When CsLuO2 (cesium lutetium oxide) [P6_3/mmc, No. 194] (temperature: 300) is calculated with Boltzmann equation in PBEsol, the mean lattice thermal conductivity in PBEsol at 300 K is 7.17 W/(m K).